Calculated properties

Q: What does r2SCAN give for intermetallic CuAu<sub>2</sub>Zn<sub>6</sub> (C2/m, monoclinic)?
A: The zz component of the Cu electric-field-gradient tensor in its principal axis system is 2.38 ×10²¹ V/m², the asymmetry parameter η of the Cu EFG tensor is 0.29, the absolute value of eQV_zz/h at the copper nucleus is 12.6 MHz and the highest Cu NQR frequency is 6.41 MHz.

Q: What does r2SCAN+rVV10 give for AuSn<sub>4</sub> (110)/ZnSe (110)?
A: The minimum distance across the interface d<sub>min</sub> is 2.60 angstrom and the potential step due to the interface dipole is -0.42 eV.